crystal  space group  system  method  remark  result
trigonal RbBaUI6  P-31c, #163  -  r²SCAN+U  -  Rb 4p orbital occupancy per atom 6.0; Rb 4p-band center vs. VBM (occupied states) -11.25 eV; Ba 5p orbital occupancy per atom 6.0; Ba 5p-band center vs. VBM (occupied states) -13.53 eV; U 6d orbital occupancy per atom 1.8; U 5f orbital occupancy per atom 3.2
normal spinel Mg2TiO4  Fd-3m  -  r2SCAN meta-GGA  -  average net Bader charge per Mg atom 1.75 e; average net Bader charge per Ti atom 2.26 e; average net Bader charge per O atom -1.44 e
BaHfP2  R-3m  -  r²SCAN+SOC  -  D(E) averaged from about 0.2 eV below to about 0.2 eV above E_F 0.126 states/eV per atom
orthorhombic Ba4AsBr3  Cmmm, #65  -  r²SCAN+rVV10  -  shortest Ba–As bond length 3.18 Å; shortest Ba–Br bond length 3.30 Å
monoclinic Hf5Ga2C3  C2/m, #12  neutral carbon vacancy defect (VC) (site 1 of 2), 30-atom cell  r2SCAN meta-GGA  -  average outward relaxation of the first-neighbor shell around the defect 0.071 Å; largest displacement magnitude among host-lattice atoms 0.074 Å
HfB2 (10-11) [P6/mmm]/AlAs (110) [F-43m]  -  -  r²SCAN+rVV10  this method failed a lab check: work of separation  work per unit area to separate the interface into two free surfaces 1.84 J/m^2
tetragonal K2Na4Be2O5  P42/mnm, #136  lithium atom occupying a beryllium lattice site (LiBe)  r²SCAN with HSE06 band edges  further charges may be stable  ε(−1/0) − E_v 1.83 eV; E_c − ε(−1/0) 2.31 eV
tetragonal URh2Si2  I4/mmm, #139  +2.4% biaxial strain in the (110) plane  HSE06 hybrid DFT  -  total magnetic moment per atom 0.00 μ_B/atom
tetragonal BaZnSe2  P42/m, #84  -  r²SCAN+rVV10  -  bulk/shear modulus ratio 2.06; longitudinal sound velocity v_L 3.23 km/s; transverse elastic wave velocity v_t 1.76 km/s; mean sound velocity v_m 1.96 km/s; Debye temperature θ_D 179 K; κ_ph,min 0.35 W/(m·K)
wurtzite ZnSe  -  free carriers (electrons)  PBEsol on HSE06 bands  -  carrier drift mobility (300 K) 770 cm²/Vs; μ_w (300 K) 39 cm²/Vs; D(300 K) 20 cm²/s; momentum scattering time (300 K) 63 fs; percent of resistivity from LA and TA phonons (rounded to the nearest 5%) 0.00; conductivity mass (300 K) 0.14 mₑ
monoclinic SrCoPaO5  C2/c, #15  -  r²SCAN+U shifted to the HSE06 gap  -  static refractive index n(0) 1.99; optical dielectric constant 3.95; index of refraction n for 589 nm light 2.06; long-wavelength birefringence 0.077; birefringence Δn at 589 nm 0.084; Abbe number V_d 18
Pb5SnSe6  P-3m1  neutral Pb vacancy (site 1 of 3), 36-atom cell  r2SCAN meta-GGA  -  average outward relaxation of the first-neighbor shell around the defect 0.122 Å; largest displacement magnitude among host-lattice atoms 0.183 Å